Simulation summary

Calculations on In₃ScS₆ (R32) (R32 atomic arrangement with 50% mixed pairs) with PET-MAD-S 1.6 (machine-learned potential) yield a Hill shear modulus of 27.23 GPa, a Young's modulus (Voigt–Reuss–Hill average) of 73.43 GPa, an ω_max(Γ) of the simulation cell of 342.6 cm⁻¹, an energy relative to the ordered R3 structure of -0.606 meV/atom, a VRH Poisson's ratio of 0.348 and a longitudinal sound velocity vl (polycrystalline) of 5.170 km/s.
Calculations on CaMgGe (P4/nmm) with DFT-PBEsol yield a Hill shear modulus of 33.20 GPa, a Young's modulus (Voigt–Reuss–Hill average) of 81.06 GPa, a C11 of 93.38 GPa, a C12 of 21.11 GPa, a C13 of 29.67 GPa and a C33 of 87.82 GPa.